{"formula": "SrB6 (CaB6 type, Pm-3m, Z = 1, 300 K, X-ray diffraction)", "source": "measured", "unit cell volume [Å³]": 73.99}